When an In vacancy (VIn) in SnIn2O5 (Cmcm) is calculated with r²SCAN with HSE06 band edges (remark: further charges may be stable), the ZPL energy for hole capture by the 0 charge state is 1.68 eV, the Franck-Condon shift d_FC for capture of a hole by a center of charge 0 is 0.98 eV, the avg. phonon energy (h⁺ capture at q = 0) is 59 meV, the lower bound to the Huang-Rhys S factor for hole capture at a centre in charge state 0 is 16.5, the classical barrier for nonradiative hole capture in charge state 0 is 0.13 eV and the luminescence peak if a centre of charge 0 captures a hole radiatively is 0.70 eV.

When Cd-site Eu (EuCd) in ordered Mg0.5Cd0.5Se (P-4m2) is calculated with r²SCAN+rVV10 with HSE06 band edges, the zero-phonon line (ZPL) for electron capture at q = +1 is 1.69 eV, the d_FC (electron capture, initial charge state +1) is 0.18 eV, the E_em (radiative e⁻ capture, initial charge +1) is 1.51 eV and the 300 K emission peak width (FWHM) for capture of a CBM electron by the +1 charge state is 0.23 eV.

When Mg on Al's site in YAl7N8 (Cm) (site 2a at 0.1 0 0.67) is calculated with r²SCAN with HSE06 band edges (remark: further charges may be stable), the zero-phonon line (ZPL) for electron capture at q = 0 is 3.53 eV, the d_FC (electron capture, initial charge state 0) is 0.61 eV, the average phonon energy for electron capture in charge state 0 is 70 meV, the Huang–Rhys factor S (lower bound, electron capture, q = 0) is 8.7, the classical barrier for electron capture by multiphonon emission at a center of charge 0 is 3.54 eV and the E_em (radiative e⁻ capture, initial charge 0) is 2.93 eV.

When Cu-site Fe (FeCu) in TiCu2Se3 (C2/m) (site 4i at 0.04 0 0.16) is calculated with r²SCAN with HSE06 band edges, the zero-phonon line (ZPL) for electron capture at q = +1 is 0.61 eV, the d_FC (electron capture, initial charge state +1) is 0.16 eV, the average phonon energy for electron capture in charge state +1 is 19 meV, the Huang–Rhys factor S (lower bound, electron capture, q = +1) is 8.4, the classical barrier for electron capture by multiphonon emission at a center of charge +1 is 0.30 eV and the E_em (radiative e⁻ capture, initial charge +1) is 0.44 eV.

When O-site Cl (ClO) in AlSiO3 (P-31m) is calculated with r²SCAN with HSE06 band edges, the ZPL energy for hole capture by the 0 charge state is 4.45 eV, the Franck-Condon shift d_FC for capture of a hole by a center of charge 0 is 1.88 eV, the avg. phonon energy (h⁺ capture at q = 0) is 60 meV, the lower bound to the Huang-Rhys S factor for hole capture at a centre in charge state 0 is 31.3, the classical barrier for nonradiative hole capture in charge state 0 is 0.87 eV and the luminescence peak if a centre of charge 0 captures a hole radiatively is 2.56 eV.

When F-site O (OF) in rhodium(III) fluoride (RhF3) (R-3c) is calculated with r²SCAN with HSE06 band edges, the ZPL energy for hole capture by the -1 charge state is 2.59 eV, the Franck-Condon shift d_FC for capture of a hole by a center of charge -1 is 0.13 eV, the luminescence peak if a centre of charge -1 captures a hole radiatively is 2.46 eV and the emission FWHM at 300 K for hole capture in charge state -1 is 0.19 eV.

We ran r²SCAN with HSE06 band edges on Ge-site Al (AlGe) in MgGe2O5 (P-1) (site 1b at 0 0 0.5) (remark: further charges may be stable) and found that its zero-phonon line (ZPL) for electron capture at q = 0 is 3.02 eV, its d_FC (electron capture, initial charge state 0) is 1.23 eV, its average phonon energy for electron capture in charge state 0 is 65 meV, its Huang–Rhys factor S (lower bound, electron capture, q = 0) is 18.9, its classical barrier for electron capture by multiphonon emission at a center of charge 0 is 0.65 eV and its E_em (radiative e⁻ capture, initial charge 0) is 1.79 eV.

When an O vacancy (VO) in barium yttrium oxide (BaY2O4) (Pnma) (site 4c at 0.07 0.25 0.57) is calculated with DD-RSH-CAM (remark: further charges may be stable), the ZPL energy for hole capture by the +1 charge state is 3.96 eV, the Franck-Condon shift d_FC for capture of a hole by a center of charge +1 is 0.96 eV, the avg. phonon energy (h⁺ capture at q = +1) is 49 meV, the lower bound to the Huang-Rhys S factor for hole capture at a centre in charge state +1 is 19.7, the classical barrier for nonradiative hole capture in charge state +1 is 2.34 eV and the luminescence peak if a centre of charge +1 captures a hole radiatively is 3.00 eV.

When Al-site Co (CoAl) in Al4SiO8 (C2/m) (site 4i at 0.24 0 0.64) is calculated with r²SCAN with HSE06 band edges, the zero-phonon line (ZPL) for electron capture at q = +1 is 5.55 eV, the d_FC (electron capture, initial charge state +1) is 0.76 eV, the average phonon energy for electron capture in charge state +1 is 95 meV, the Huang–Rhys factor S (lower bound, electron capture, q = +1) is 7.9, the classical barrier for electron capture by multiphonon emission at a center of charge +1 is 7.61 eV and the E_em (radiative e⁻ capture, initial charge +1) is 4.80 eV.

We ran r²SCAN+rVV10 with HSE06 band edges on Te vacancy in AgMg2InTe4 (I-42m) and found that its ZPL energy for hole capture by the +1 charge state is 1.12 eV, its Franck-Condon shift d_FC for capture of a hole by a center of charge +1 is 0.39 eV, its avg. phonon energy (h⁺ capture at q = +1) is 13 meV, its lower bound to the Huang-Rhys S factor for hole capture at a centre in charge state +1 is 31.5, its classical barrier for nonradiative hole capture in charge state +1 is 0.33 eV and its luminescence peak if a centre of charge +1 captures a hole radiatively is 0.73 eV.

We ran r²SCAN with HSE06 band edges on H at an interstitial site (H_i) in sodalite-type Mg4P6N12S and found that its ZPL energy for hole capture by the -1 charge state is 3.64 eV, its Franck-Condon shift d_FC for capture of a hole by a center of charge -1 is 2.03 eV, its avg. phonon energy (h⁺ capture at q = -1) is 60 meV, its lower bound to the Huang-Rhys S factor for hole capture at a centre in charge state -1 is 34.0, its classical barrier for nonradiative hole capture in charge state -1 is 0.32 eV and its luminescence peak if a centre of charge -1 captures a hole radiatively is 1.61 eV.

When an As-on-Ga antisite (AsGa) in Ga27As26N (P1) (site 1a at 0.26 0.52 0.93) is calculated with r²SCAN with HSE06 band edges (remark: further charges may be stable), the zero-phonon line (ZPL) for electron capture at q = +2 is 0.62 eV, the d_FC (electron capture, initial charge state +2) is 0.16 eV, the average phonon energy for electron capture in charge state +2 is 24 meV, the Huang–Rhys factor S (lower bound, electron capture, q = +2) is 6.8, the classical barrier for electron capture by multiphonon emission at a center of charge +2 is 0.34 eV and the E_em (radiative e⁻ capture, initial charge +2) is 0.46 eV.

When a Ge vacancy (VGe) in Be2Ge2AsP3 (C2) is calculated with r²SCAN with HSE06 band edges (remark: further charges may be stable), the zero-phonon line (ZPL) for electron capture at q = +1 is 1.24 eV, the d_FC (electron capture, initial charge state +1) is 0.40 eV, the average phonon energy for electron capture in charge state +1 is 28 meV, the Huang–Rhys factor S (lower bound, electron capture, q = +1) is 14.5, the classical barrier for electron capture by multiphonon emission at a center of charge +1 is 0.44 eV and the E_em (radiative e⁻ capture, initial charge +1) is 0.84 eV.

When Te vacancy in Rb2Te3 (Pnma) (site 4c at 0.24 0.25 0.78) is calculated with r²SCAN+rVV10 with HSE06 band edges (remark: further charges may be stable), the ZPL energy for hole capture by the -2 charge state is 0.89 eV, the Franck-Condon shift d_FC for capture of a hole by a center of charge -2 is 0.29 eV, the avg. phonon energy (h⁺ capture at q = -2) is 9 meV, the lower bound to the Huang-Rhys S factor for hole capture at a centre in charge state -2 is 32.5, the classical barrier for nonradiative hole capture in charge state -2 is 0.31 eV and the luminescence peak if a centre of charge -2 captures a hole radiatively is 0.60 eV.